DFT results

Task: estimate the r2SCAN+rVV10 result for trigonal CsBaAcCl6 (P-31c, #163).
Answer: formation energy -2.72 eV/atom

Task: estimate the r²SCAN result for tetragonal Ca2MgPt4Sb3 (P-4m2, #115).
Answer: formation energy -0.86 eV/atom